Simulation summary

ZrMgLi₂O₄ (space group I-4m2, tetragonal) by r²SCAN+rVV10 → unit cell volume 157.0 Å³, number of formula units Z 2